DFT results

YbPdPtPb (space group P4/mmm), 1 + 1 superlattice; DFT (PBEsol); GH 34.62 GPa; VRH Young's modulus 93.13 GPa; elastic stiffness constant C11 142.1 GPa; elastic stiffness constant C12 87.10 GPa; elastic stiffness constant C13 76.53 GPa; elastic stiffness constant C33 137.5 GPa